Simulation summary

* monoclinic Mn$_{2}$Na$_{2}$Te$_{6}$Ti [C2/m, No. 12]: HSE06 calculated VBM–CBM gap 0.0 eV
* monoclinic GeO$_{4}$Ti [P2$_{1}$/c, No. 14]: HSE06 calculated VBM–CBM gap 3.2 eV
* La3Y5Se8 [R-3m]: HSE06 calculated VBM–CBM gap 0.0 eV
* rhombohedral Al$_{5}$W [R32, No. 155], [1$\bar{1}$00] axis strained uniaxially by +1.2%: SCAN calculated VBM–CBM gap 0.0 eV
* monoclinic Al$_{4}$In$_{2}$S$_{3}$Se$_{3}$ [Cm, No. 8]: LDA calculated VBM–CBM gap 1.4 eV